Computed values

LuMn3B2 in P6/mmm, (21-30) surface | r2SCAN meta-GGA | surface formation energy: 2.30 J m-2
BaRu2O8 in C2/m, (11-1) surface | r2SCAN meta-GGA | surface formation energy: 0.18 J m-2
4H-barium metagermanate in P63/mmc, (11-21) surface | r2SCAN meta-GGA (remark: perhaps lowered by a distortion) | surface formation energy: 0.77 J m-2
C7H7LaN2O8 in P-1, (11-2) surface, H (out of H2O2) termination above HO (out of H2O), H (out of H2O), H, HO2 (out of H2O2) and H | r2SCAN+rVV10 | surface formation energy: 0.33 J m-2
MoTeSe in C2/m, (100) surface | r2SCAN+rVV10 | surface formation energy: 0.18 J m-2
MnNi5 in Cmmm, (100) surface, 5.2 Å slab | HSE06 hybrid DFT (remark: doubtful: it includes the strain energy of another functional's geometry) | surface formation energy: 1.65 J m-2
SrNiGe2 in Cmcm, (010) surface, Ge termination above Sr | r2SCAN meta-GGA | surface formation energy: 1.15 J m-2
Ba3TaAs3O in Pnma, (001) surface, Ba3As termination above 2 As | r2SCAN+rVV10 | surface formation energy: 0.43 J m-2
FeGaTeO6 in P-31c, (0001) surface | r2SCAN meta-GGA | surface formation energy: 0.94 J m-2
GaAl2P3 in C2221, (110) surface, 5.2 Å film | HISS (remark: doubtful: it includes the strain energy of another functional's geometry) | surface formation energy: 1.19 J m-2
GaMoO3 in C2/c, (100) surface | r2SCAN+U | surface formation energy: 1.32 J m-2
VCoGe in Pnma, (100) surface, 14.9 Å slab | r2SCAN+rVV10 | surface formation energy: 2.50 J m-2
Ba2Rh in P-3m1, (11-20) surface, 4.4 Å slab | BEEF-vdW (remark: doubtful: it includes the strain energy of another functional's geometry) | surface formation energy: 0.30 J m-2
Mo9Se11 in Cmcm, (001) surface, ending in 3 Se over 3 Mo | r2SCAN meta-GGA | surface formation energy: 0.37 J m-2
Sb4Te3 in R-3m, (10-14) surface | r2SCAN+rVV10 | surface formation energy: 0.46 J m-2
Sc4Bi2O in I4/mmm, (100) surface, 6.4 Å slab | HISS (remark: doubtful: it includes the strain energy of another functional's geometry) | surface formation energy: 0.94 J m-2
Sr3Ni2H9 in I4/mmm, (112) surface | r2SCAN meta-GGA | surface formation energy: 0.66 J m-2
BaTiTeO6 in Pmc21, (110) surface | r2SCAN+rVV10 | surface formation energy: 1.32 J m-2
tetragonal lead(II) titanate in P4mm, (001) surface | r2SCAN meta-GGA | surface formation energy: 0.68 J m-2
ordered Ta0.2Nb0.8Mo in P4/mmm, (110) surface, TaNb4Mo5 termination above TaNb4Mo5 | r2SCAN meta-GGA | surface formation energy: 2.78 J m-2
Fe2CoAl in F-43m, (111) surface | r2SCAN meta-GGA | surface formation energy: 2.44 J m-2
Ta4Mo in I4/m, (100) surface, 7.3 Å film | r2SCAN meta-GGA | surface formation energy: 3.08 J m-2
Fe13Si2 in C2/m, (100) surface, 11.3 Å slab | GGA-PBEsol | surface formation energy: 2.84 J m-2
CdZn4SSe4 in I-4m2, (100) surface, 4.0 Å film | DFT-LDA (remark: doubtful: it includes the strain energy of another functional's geometry) | surface formation energy: 0.42 J m-2
Y2CoC in Immm, (105) surface, ending in half a plane of Y over half a plane of CoC, half a plane of Y and Y | r2SCAN+rVV10 | surface formation energy: 1.34 J m-2
Mg6Ni13Rh3Si7 in R3m, (10-11) surface, NSP calculation | r2SCAN meta-GGA | surface formation energy: 1.78 J m-2
Ti3P-type Ta3Ge, (110) surface | r2SCAN meta-GGA | surface formation energy: 2.07 J m-2
ilmenite zinc tin trioxide, (10-11) surface, 4.4 Å slab | HISS (remark: doubtful: it includes the strain energy of another functional's geometry) | surface formation energy: 1.77 J m-2
GdZnAl in P63/mmc, (10-12) surface | r2SCAN meta-GGA | surface formation energy: 1.16 J m-2
BeAg2I4 in I-42m, (101) surface, 16.7 Å slab | HISS (remark: doubtful: it includes the strain energy of another functional's geometry) | surface formation energy: 0.08 J m-2
ScNb2O6 in P21/c, (001) surface, 11.3 Å slab | HSE06 hybrid DFT (remark: doubtful: it includes the strain energy of another functional's geometry) | surface formation energy: 0.58 J m-2
AgCuI2 in I-42d, (111) surface | r2SCAN meta-GGA | surface formation energy: 0.13 J m-2